Q: What does r2SCAN+rVV10 with HSE06 band edges give for a V$_\text{H}$ center in C$_{15}$H$_{15}$NO$_8$ [P$\bar{1}$] (2i, frac. coords. 0.33 0.85 0.48, atomic μ fixed by the host's decomposition phases)?
A: The ΔE$_f$(q = 0) with the Fermi energy at the VBM is 2.12 eV and the ΔE$_f$(q = -1) with the Fermi energy at the VBM is 5.55 eV.

Task: estimate the r2SCAN with HSE06 band edges result for a V$_\text{S}$ center in Hf$_2$N$_2$S [P$\bar{3}$m1] (at the allowed chemical potentials that minimize its formation energy) (remark: further charges may be stable).
Answer: ΔE$_f$(q = +2) with the Fermi energy at the VBM -0.81 eV, ΔE$_f$(q = +1) with the Fermi energy at the VBM 0.40 eV and ΔE$_f$(q = 0) with the Fermi energy at the VBM 1.94 eV